Computed values

Compound; Space group; System; Functional; ħω_p (DMFT, σ(ω) integrated from 0 to 0.5 eV) [eV]
NaRuO4; No. 88; double counting: following, bands: r2scan, kelvin: 600, wavelength: 633; r²SCAN+DMFT at 600 K with no U on the anions, paramagnetic, from the conductivity under 0.5 eV; 1.76